TaVMo<sub>2</sub> in Pmma, orthorhombic by DFT-r2SCAN -> density of states at the Fermi level with spin-orbit coupling 0.65 per eV per atom
TaNbRhAu in P4mm, tetragonal by DFT-r2SCAN -> density of states at the Fermi level with spin-orbit coupling 0.66 per eV per atom
AgSnTeSe in R-3m by r2SCAN+rVV10 -> density of states at the Fermi level with spin-orbit coupling 0.29 per eV per atom
LaTiSb<sub>3</sub> in Pbcm, orthorhombic by r2SCAN+rVV10 -> density of states at the Fermi level with spin-orbit coupling 0.42 per eV per atom
La<sub>3</sub>Bi in Pm-3m, cubic by r2SCAN+rVV10 -> density of states at the Fermi level with spin-orbit coupling 1.22 per eV per atom
Sr2Ga5Sn in Cmcm by DFT-r2SCAN -> density of states at the Fermi level with spin-orbit coupling 0.30 per eV per atom
RuIr<sub>5</sub>Ga<sub>6</sub> in Immm, orthorhombic by DFT-r2SCAN -> density of states at the Fermi level with spin-orbit coupling 0.13 per eV per atom
Mg<sub>2</sub>ZrTaN<sub>4</sub> in P2/m, monoclinic by DFT-r2SCAN -> density of states at the Fermi level with spin-orbit coupling 0.21 per eV per atom, cohesion energy calculated with SO coupling 5.88 eV/atom
Ca<sub>2</sub>Ag<sub>3</sub>Sn<sub>5</sub> in Cmc2<sub>1</sub>, orthorhombic by DFT-r2SCAN -> density of states at the Fermi level with spin-orbit coupling 0.38 per eV per atom
La<sub>8</sub>CoIr<sub>3</sub> in R-3m, rhombohedral by r2SCAN+rVV10 -> density of states at the Fermi level with spin-orbit coupling 0.94 per eV per atom, cohesion energy calculated with SO coupling 5.32 eV/atom
Ta<sub>6</sub>C<sub>3</sub>N in R3, rhombohedral by DFT-r2SCAN -> density of states at the Fermi level with spin-orbit coupling 0.45 per eV per atom, cohesion energy calculated with SO coupling 8.04 eV/atom
Hf<sub>6</sub>FeSi<sub>2</sub> in P-62m, hexagonal by DFT-r2SCAN -> density of states at the Fermi level with spin-orbit coupling 0.77 per eV per atom, cohesion energy calculated with SO coupling 6.03 eV/atom
tetradymite-type Hf<sub>2</sub>PTe<sub>2</sub> in R-3m, rhombohedral by r2SCAN+rVV10 -> density of states at the Fermi level with spin-orbit coupling 0.30 per eV per atom
HfZr3Sb4 in R3 by DFT-r2SCAN -> density of states at the Fermi level with spin-orbit coupling 0.42 per eV per atom
Co5Pt in P4/mmm by DFT-r2SCAN -> density of states at the Fermi level with spin-orbit coupling 0.79 per eV per atom, cohesion energy calculated with SO coupling 4.72 eV/atom
Ba<sub>8</sub>PtAg<sub>2</sub>In in P2/m, monoclinic by DFT-r2SCAN -> density of states at the Fermi level with spin-orbit coupling 0.95 per eV per atom
HfTi<sub>2</sub>Al<sub>3</sub> in Cmmm, orthorhombic by DFT-r2SCAN -> density of states at the Fermi level with spin-orbit coupling 0.62 per eV per atom, cohesion energy calculated with SO coupling 4.77 eV/atom
Ca<sub>2</sub>PdPt<sub>2</sub> in C2/c, monoclinic by DFT-r2SCAN -> density of states at the Fermi level with spin-orbit coupling 0.37 per eV per atom
Ca<sub>3</sub>Pd<sub>2</sub>Sb<sub>4</sub> in C2/m, monoclinic by r2SCAN+rVV10 -> density of states at the Fermi level with spin-orbit coupling 0.42 per eV per atom
SrNiPdSn<sub>2</sub> in I-4m2, tetragonal by DFT-r2SCAN -> density of states at the Fermi level with spin-orbit coupling 0.58 per eV per atom
La<sub>2</sub>IrAgAu in P4/nmm, tetragonal by DFT-r2SCAN -> density of states at the Fermi level with spin-orbit coupling 0.56 per eV per atom
Y<sub>3</sub>IrAl<sub>3</sub>SnGe in P-6, hexagonal by DFT-r2SCAN -> density of states at the Fermi level with spin-orbit coupling 0.24 per eV per atom
LaAu<sub>4</sub>Ge in Cmcm, orthorhombic by DFT-r2SCAN -> density of states at the Fermi level with spin-orbit coupling 0.32 per eV per atom
Zr4IrBi2 in I4/mcm by DFT-r2SCAN -> density of states at the Fermi level with spin-orbit coupling 0.46 per eV per atom
Ag<sub>14</sub>AuBi in Amm2, orthorhombic by DFT-r2SCAN -> density of states at the Fermi level with spin-orbit coupling 0.27 per eV per atom
V<sub>2</sub>RuIr<sub>5</sub> in Pbam, orthorhombic by DFT-r2SCAN -> density of states at the Fermi level with spin-orbit coupling 0.61 per eV per atom, cohesion energy calculated with SO coupling 6.40 eV/atom
Mg<sub>2</sub>Ir<sub>3</sub>Zn<sub>6</sub> in C2/m, monoclinic by DFT-r2SCAN -> density of states at the Fermi level with spin-orbit coupling 0.37 per eV per atom, cohesion energy calculated with SO coupling 3.12 eV/atom
Hf<sub>3</sub>RhIr<sub>2</sub>Al<sub>3</sub> in P-62m, hexagonal by DFT-r2SCAN -> density of states at the Fermi level with spin-orbit coupling 0.45 per eV per atom, cohesion energy calculated with SO coupling 6.19 eV/atom
Nb12Al3Sn in Pmmm by DFT-r2SCAN -> density of states at the Fermi level with spin-orbit coupling 1.32 per eV per atom
Ce<sub>2</sub>BiON in I-4m2, tetragonal by DFT-r2SCAN -> density of states at the Fermi level with spin-orbit coupling 0.48 per eV per atom
V<sub>3</sub>Mo<sub>3</sub>Sb<sub>2</sub> in R32, rhombohedral by DFT-r2SCAN -> density of states at the Fermi level with spin-orbit coupling 0.64 per eV per atom
Rb<sub>3</sub>Cr<sub>2</sub>SnBr<sub>9</sub> in P-3m1, trigonal by r2SCAN+U+rVV10 -> density of states at the Fermi level with spin-orbit coupling 0.09 per eV per atom